Simulation summary

- Zr2CuP (space group Amm2, orthorhombic): r²SCAN volume of the conventional unit cell (8 atoms) 136.7 Å³
- CaY3 (space group P-6m2, hexagonal): r2SCAN-L cell volume V 138.2 Å³, number of atoms in the cell 4